Simulation summary

Sr6Ca7 (R-3m) | r2SCAN meta-GGA | average vacancy-set energy: 0.62 eV
NiSi3 (P21/m) | r2SCAN meta-GGA | average vacancy-set energy: 0.44 eV